Computed values

| compound | space group | system | lab value | functional | remark | result |
|---|---|---|---|---|---|---|
| Hf6In2S | Fm-3m | - | - | r2SCAN meta-GGA | - | shear modulus 52.3 GPa; Young's modulus 136 GPa; Poisson ratio 0.30; density 11.4 g/cm³; hydrostatic bulk modulus 114 GPa; universal anisotropy index 0.11 |
| Bi2CuPtO6 | P21/c | - | - | r2SCAN meta-GGA | - | distance to the next valence band of its spin 0.01 eV |
| RbBa2PaS5 | Immm | - | - | r²SCAN+rVV10 | - | nearest neighbours (Pa–S) 2.59 Å; nearest neighbours (Ba–S) 3.08 Å; nearest neighbours (Rb–S) 3.80 Å |
| Hf3N4 | C2/m | - | - | r2SCAN meta-GGA | - | elastic constant (C46) 14.4 GPa |
| AgZn2AlO4 | Pmn21 | (010) surface plane | - | r2SCAN meta-GGA | - | surface ionization energy 5.48 eV |
| Mn2Co2IrPtAl2 | P-4m2 | - | - | r2SCAN meta-GGA | - | log moment slope with log volume 0.60; hydrostatic bulk modulus 191 GPa |
| C8H6O5Pb | P21/c | - | - | r²SCAN+rVV10 shifted to the HSE06 gap | - | onset of direct absorption at 1 per μm 4.18 eV; calculated onset above band gap 0.02 eV; onset of direct absorption at 10 per μm 4.24 eV; direct absorption at 589 nm 0.00 per μm; efficiency of an ideal solar cell 0.5 μm thick by direct absorption 0.0 % |
| TlIn2F4 | P1 | - | - | r2SCAN meta-GGA | - | nearest neighbours (In–F) 2.09 Å; nearest neighbours (Tl–F) 2.57 Å |
| CoAsS | Pmn21 | - | - | r2SCAN meta-GGA | - | rms displacement along one axis at 298 K (Co) 0.055 Å; rms displacement along one axis at 298 K (As) 0.058 Å; rms displacement along one axis at 298 K (S) 0.060 Å |
| CaVSi2O6 | C2/c | - | - | r²SCAN+U | - | magnetic moment 0.00 μB/atom |
| CaIr3Si2 | P6/mmm | - | - | r2SCAN meta-GGA | - | colour CIELAB (L*) 81; colour CIELAB (a*) -1; colour CIELAB (b*) 0.00; colour CIELAB (C*) 1 |
| Hf4MnRu3 | P4/mmm | - | - | r2SCAN meta-GGA | - | reflectance (450 nm) 51 %; reflectance (550 nm) 52 %; reflectance (633 nm) 51 %; reflectance (650 nm) 52 % |
| La2AgAl3 | P63/mmc | - | - | r2SCAN meta-GGA | - | interband ε2 (3 eV) 14; interband ε2 (5 eV) 7.6 |
| GeSi3O8 | P3221 | calculated at 600 K | - | r2SCAN meta-GGA | - | lattice thermal conductivity (a) 2.0 W/(m K); lattice thermal conductivity (b) 2.0 W/(m K); lattice thermal conductivity (c) 3.9 W/(m K) |
| Sn2TeSe6 | C2/m | - | - | HSE06 + SOC | - | undoped conductivity over relaxation time (third, 300 K) 2e-05 ×10¹⁸ per Ω m s; undoped conductivity over relaxation time (third, 600 K) 0.017 ×10¹⁸ per Ω m s; undoped conductivity over relaxation time (third, 900 K) 0.21 ×10¹⁸ per Ω m s |
| SrMg2O3 | Immm | - | - | r2SCAN meta-GGA | - | bulk modulus 123 GPa |
| MnFe15 | Pm-3m | - | - | r2SCAN meta-GGA | - | shear modulus 71.7 GPa; Young's modulus 188 GPa; Poisson ratio 0.31; density 7.87 g/cm³; hydrostatic bulk modulus 163 GPa; universal anisotropy index 1.3 |
| FeNiPt6 | I4/mmm | - | - | GGA-PBEsol | - | volume 14.1 Å³/atom |
| Zr4Cr4Si7 | I4/mmm | (100) surface plane, top layer Si, then 2 Zr | - | r2SCAN meta-GGA | - | work function 4.28 eV |
| CdP4 | P21/c | - | - | r²SCAN + SOC | The undoped crystal's own electrons and holes change the coefficient by 10 μV/K or more up to 10¹⁹ per cm³ at 900 K, and the second set's often at heavier doping and lower temperature too. Those values hang on the gap, and on giving electrons and holes the same relaxation time. r2SCAN usually makes a gap too narrow. HSE06 gives these bands a gap of 1.03 eV | undoped Seebeck coefficient with scattering by density of states (300 K) 894 μV/K; undoped Seebeck coefficient with scattering by density of states (600 K) 452 μV/K; undoped Seebeck coefficient with scattering by density of states (900 K) 282 μV/K |
| Ac2H4Se | R-3m | - | - | r2SCAN meta-GGA | - | band centre from the valence band top (filled shells, Se 4p) -1.40 eV |
| Ba3Mn2IrO9 | R-3m | - | - | r²SCAN+U | - | shear modulus 56.7 GPa; Young's modulus 145 GPa; Poisson ratio 0.28; density 7.07 g/cm³; hydrostatic bulk modulus 109 GPa; universal anisotropy index 0.69 |
| Tl2Fe(SO4)2·6H2O | P21/c | - | refractive index = 1.6162 (at 589 nm, greatest principal value), size of the birefringence = 0.0233 (monoclinic Tutton's salt, single crystal, at 589 nm) | HSE06 hybrid DFT | - | electronic permittivity 2.54; refractive index 1.59; birefringence 0.022; reflectance below the gap 0.052; electronic polarisability 27.7 Å³ per formula unit |
| K3TlPo2 | Ibam | - | - | r²SCAN+rVV10 | - | electrons per atom (filled shells, K 3p) 6.0; band centre from the valence band top (filled shells, K 3p) -14.64 eV; electrons per atom (filled shells, Tl 6s) 1.9; band centre from the valence band top (filled shells, Tl 6s) -5.45 eV; electrons per atom (filled shells, Tl 6p) 1.3; band centre from the valence band top (filled shells, Tl 6p) -2.56 eV |